{"formula": "In6P4SbAs", "sg": "Pm", "xc": "PET-OMat-S (machine-learned potential)", "unit cell volume (Z = 1) [Å³]": 342.0, "volume per atom [Å³]": 28.50}
{"formula": "ZrMnIr2", "sg": "P4/mmm", "xc": "r²SCAN", "cell volume V [Å³]": 63.24, "number of formula units Z": 1}